formula; symmetry; method; result
Ga4Sb3As; P3m1; LDA; "cell volume V 211.1 Å³; number of formula units Z 1; volume per atom 26.38 Å³"
MoRu2Co; P4/mmm; PET-OMat-S (machine-learned potential); volume of the conventional unit cell (4 atoms) 53.51 Å³
Rh2ZnB; Cmcm; r2SCAN; volume of the unit cell (16 atoms) 189.1 Å³
B2 LiAu; -; PBE; "unit-cell volume 30.35 Å³; number of atoms in the cell 2; volume per atom 15.18 Å³"
GeO2; C2221; PBEsol; "conventional cell volume 391.7 Å³; number of atoms in the cell 24"
Ta2V2C3Si; R3m; PBE; volume of the unit cell (hexagonal axes, Z = 3) 277.2 Å³
Sc3B2CHF; P3m1; r2SCAN; "volume of the unit cell 88.16 Å³; number of formula units Z 1"
AgAu; P4/mmm; WC; unit cell volume (2 atoms) 33.73 Å³
Zr2In; P6_3/mmc; r2SCAN; "unit cell volume 134.2 Å³; number of formula units Z 2"
Sn2CO6; C222; PBEsol+D3(BJ); "unit cell volume 289.5 Å³; number of formula units Z 2"
BaCa2Br6; P-31m; LDA; "volume of the conventional unit cell (Z = 1) 304.3 Å³; volume per atom 33.81 Å³"
In2Sb; P6_3/mmc; r²SCAN+SOC; volume of the unit cell (Z = 2) 163.3 Å³
SnTaF6; Fm-3m; r²SCAN+rVV10; "unit cell volume 674.6 Å³; number of formula units Z 4"
Al5P4As; I-4; PBEsol; cell volume V (20 atoms) 418.6 Å³
Cd3ZnSe4; Pc; Stillinger-Weber (force field); "volume of the conventional unit cell 422.0 Å³; number of atoms in the cell 16"
B2 RuTa; Pm-3m; LDA; "volume of the unit cell 30.28 Å³; number of formula units Z 1; volume per atom 15.14 Å³"